Calculated properties

- triclinic FeCoMg₂LiS₅ (P1, #1), temperature: 1200: PET-OMat, by classical dynamics average linear CTE (300–1200 K, MD with a universal MLIP) 8.5 ppm/°C